DFT results

Task: estimate the PBEsol, harmonic result for TlRhSnBr6 (space group R3).
Answer: ratio of upper to lower edge frequency of the lowest phonon band gap (PBEsol, 1 if no gap) 1.16, E_ZPE from PBEsol phonons 20.0 meV/atom and PBEsol vibrational entropy S_vib at 298 K 436.5 J/(mol K)

As measured, CaI2 (P-3m1) has a heat capacity of 18.4 cal/(mol K) (298.15 K) and a standard entropy of 34 cal/(mol K) (298 K).
Task: estimate the PBEsol result for CaI2 (space group Pnnm).
Answer: lowest zone-centre optic mode frequency (negative when imaginary) 32.65 cm^-1, Cp(300 K) 75.03 J/(mol K) and entropy S at T = 298.15 K 152.13 J/(mol K)

Task: estimate the PBEsol result for elpasolite cesium silver antimony chloride (Cs2AgSbCl6).
Answer: lowest zone-centre optic mode frequency (negative when imaginary) 18.56 cm^-1, average high-frequency dielectric constant 4.845, average linear CTE at 300 K 27.91 10⁻⁶/K, macroscopic Grüneisen parameter at 300 K 1.899, Cp(300 K) 254.5 J/(mol K) and entropy S at T = 298.15 K 491.0 J/(mol K)

Q: What does PET-MAD, harmonic (on a structure that the potential relaxed and DFT didn't) give for LuAcWO6 (space group P6322)?
A: The first phononic band gap edge ratio from a machine-learned interatomic potential (upper/lower, 1 when there is no gap) is 1.07, the MLIP zero-point energy E_ZPE is 60.4 meV/atom, the S_vib (298 K, MLIP) is 211.5 J/(mol K) and the harmonic phonon heat capacity at 298 K calculated with a machine-learned potential is 177.3 J/(mol K).

Q: What does PBEsol give for defect chalcopyrite HgAl2Te4?
A: The lowest zone-centre optic mode frequency (negative when imaginary) is 41.98 cm^-1, the average linear CTE at 300 K is 9.450 10⁻⁶/K, the macroscopic Grüneisen parameter at 300 K is 0.696, the Cp(300 K) is 165.90 J/(mol K) and the entropy S at T = 298.15 K is 293.79 J/(mol K).

Task: estimate the r2SCAN+rVV10, harmonic result for GeIrSe (space group P21/c) (element: Ge).
Answer: ω_upper/ω_lower of the lowest phonon gap (r2SCAN, 1 if none) 1.11, zero-point energy (ZPE) calculated with r2SCAN 35.2 meV/atom, vibrational entropy S_vib at 298 K (r2SCAN) 89.7 J/(mol K), mean vibration frequency of germanium atoms with the r²SCAN meta-GGA 217 cm^-1, ⟨F⟩_Ge (r²SCAN) 223 N/m and square root of the one-axis MSD of germanium atoms at 0 K calculated with the r²SCAN functional 0.0354 Å

Q: What does PBEsol give for Ca2SeS (space group P4/mmm)?
A: The average linear CTE at 300 K is 14.46 10⁻⁶/K, the macroscopic Grüneisen parameter at 300 K is 1.503, the Cp(300 K) is 95.60 J/(mol K) and the entropy S at T = 298.15 K is 126.32 J/(mol K).

Q: What does PBEsol, harmonic give for TbZnSbO (space group P4/nmm)?
A: The PBEsol vibrational entropy S_vib at 298 K is 144.0 J/(mol K), the min ωph(q) over cell-doubling q (PBEsol, < 0 if imaginary) is 20 cm^-1, the PBEsol wavenumber of the highest mode at q = 0 with no LO-TO correction is 464 cm^-1, the mean vibrational frequency calculated with the PBEsol functional is 185 cm^-1, the E_ZPE from PBEsol phonons is 34.4 meV/atom and the upper-to-lower edge frequency ratio of the lowest phonon band gap (PBEsol, 1 if no gap) is 1.40.

Task: estimate the PBEsol result for LiRhIn2 (space group Fm-3m).
Answer: lowest zone-centre optic mode frequency (negative when imaginary) 141.5 cm^-1, average linear CTE at 300 K 15.11 10⁻⁶/K, macroscopic Grüneisen parameter at 300 K 2.027, Cp(300 K) 96.28 J/(mol K) and entropy S at T = 298.15 K 140.88 J/(mol K)

Q: What does PBEsol give for rock-salt yttrium monosulfide (YS)?
A: The average linear CTE at 300 K is 10.80 10⁻⁶/K, the macroscopic Grüneisen parameter at 300 K is 1.790, the Cp(300 K) is 46.98 J/(mol K) and the entropy S at T = 298.15 K is 59.72 J/(mol K).

Experiment gives NaHF2 (R-3m) a heat capacity of 75 J/(mol K) (298 K) and a standard entropy of 90.9 J/(mol K) (298 K).
Task: estimate the PBEsol result for sodium hydrogen difluoride (NaHF2) (space group I4/mcm) (remark: doubtful).
Answer: average linear CTE at 300 K 53.75 10⁻⁶/K, CTE perpendicular to c at 300 K 41.95 10⁻⁶/K, linear expansion coefficient α∥c at 300 K 77.36 10⁻⁶/K, macroscopic Grüneisen parameter at 300 K 2.101, Cp(300 K) 75.80 J/(mol K) and entropy S at T = 298.15 K 90.36 J/(mol K)

Q: What does PBEsol give for AuInO2 (space group P63/mmc)?
A: The entropy S at T = 298.15 K is 108.68 J/(mol K).